Simulation summary

Formula; Symmetry; Case; Functional; Remark; Result
tetragonal Sc2Ga9Al; P4/mmm, #123; -; r2SCAN meta-GGA; -; atomic volume 17 Å^3/atom
L12 Ag3In; -; +1% uniaxial strain along [111]; HISS; doubtful: the k-mesh, or the interpolation on it, may be too coarse; wavenumber of the lowest-lying optical phonon at the Brillouin zone centre (negative if imaginary) 93.01 cm^-1
monoclinic Rb2WO2F4; C2/m, #12; -; r2SCAN meta-GGA; -; "wavenumber of the lowest-lying optical phonon at the Brillouin zone centre (negative if imaginary) 57.82 cm^-1; average electronic part of the relative permittivity 2.515; directionally averaged long-wavelength refractive index 1.586"
InAlP2; P-4m2; +1.5% biaxial strain in the (100) plane; DFT (PBEsol); -; atomic volume 23 Å^3/atom
tetragonal CaPd5Au2; I4/mmm, #139; -; r2SCAN meta-GGA; -; "unscreened Drude plasma energy 4.42 eV; localized surface plasmon resonance quality factor −ε1/ε2 at 633 nm 0.34; opaque-surface solar absorptance α_sol 38 %; fraction of daylight transmitted by a 10-nm-thick film 31 %; hyperbolic bandwidth 0.00 eV; ⟨ε2^inter⟩ (800–2500 nm) 37"
CePd2GeSi; I4mm; -; r2SCAN meta-GGA; -; "nearest-neighbour bond length d(Ge–Si) 2.41 angstrom; nearest-neighbour bond length d(Pd–Si) 2.45 angstrom; nearest-neighbour bond length d(Ce–Ge) 3.25 angstrom"
Ba3SrZn2W2O12; R3m; -; r2SCAN meta-GGA; -; "highest lattice vibrational frequency 828 cm^-1; mean vibrational frequency 298 cm^-1; Debye temperature from the first moment of the phonon density of states 572 K; maximum phonon gap width Δω_max 95 cm^-1; energy of zero-point lattice vibrations 55.5 meV/atom; specific isochoric heat capacity cv at T = 298 K 0.342 J g⁻¹ K⁻¹"
cubic ZrW7; Im-3m, #229; -; r2SCAN meta-GGA; -; heat of formation 0.0 eV atom⁻¹
orthorhombic RbKO2; Aem2, #39; 1 + 1 superlattice; DFT (PBEsol); -; "energy at which optical absorption first reaches 10 per micrometre 3.285 eV; reflectance at 589 nm 8.190 %; index of refraction at 589 nm 1.802; absorption index k at 589 nm 0.000; index of refraction at 193 nm 1.854; absorption index k at 193 nm 0.385"
monoclinic InSb2S4Cl; C2/m, #12; vacancy on the Sb sublattice (VSb), site 4i at 0.45 0 0.22; HSE06 hybrid DFT; further charges may be stable; "charge-state transition level (3+/+) referenced to the VBM 0.40 eV; charge-state transition level (3+/+) under the CBM 1.80 eV; charge-state transition level (+/3-) referenced to the VBM 1.06 eV; charge-state transition level (+/3-) under the CBM 1.14 eV"
orthorhombic K2Zr2O5; Pnna, #52; -; r2SCAN meta-GGA; -; "zz component of the K electric-field-gradient tensor in its principal axis system -4.52 ×10²¹ V/m²; EFG asymmetry (K) 0.04; magnitude of e²qQ/h at the K site 6.59 MHz; highest nuclear quadrupole resonance frequency of potassium 3.29 MHz; zz component of the Zr electric-field-gradient tensor in its principal axis system -4.62 ×10²¹ V/m²; EFG asymmetry (Zr) 0.42"
monoclinic BaIn2F8; C2/m, #12; electron carriers; r²SCAN with spin–orbit coupling; -; "Seebeck coefficient at 300 K and a carrier concentration of 1e+18 cm⁻³ -401 μV/K; Seebeck coefficient at 300 K and a carrier concentration of 1e+19 cm⁻³ -210 μV/K; Seebeck coefficient at 300 K and a carrier concentration of 1e+20 cm⁻³ -67 μV/K"